Simulation summary

r2SCAN meta-GGA predicts that Ti2Cr3Si [P63/mmc] has an electron occupation of the 3d subshell per titanium atom of 2.9, a mean energy of the filled titanium 3d states measured from the Fermi level of -1.41 eV, an electron occupation of the 3d subshell per chromium atom of 5.3, a mean energy of the filled chromium 3d states measured from the Fermi level of -1.72 eV, an electron occupation of the 3p subshell per silicon atom of 3.1 and a mean energy of the filled silicon 3p states measured from the Fermi level of -3.68 eV.
r2SCAN+rVV10 gives C18H18GeSn [P-1] an electron occupation of the 5s subshell per tin atom of 1.1, a DOS-weighted average of E − E_VBM over occupied Sn 5s states of -6.33 eV, an electron occupation of the 5p subshell per tin atom of 2.1, a DOS-weighted average of E − E_VBM over occupied Sn 5p states of -2.10 eV, an electron occupation of the 4s subshell per germanium atom of 1.2 and a DOS-weighted average of E − E_VBM over occupied Ge 4s states of -8.31 eV.